Q: What does PBEsol+DMFT give for Mg2NbO3 [C2/m]?
A: The electronic specific heat coefficient is 2.910 mJ/(mol K²).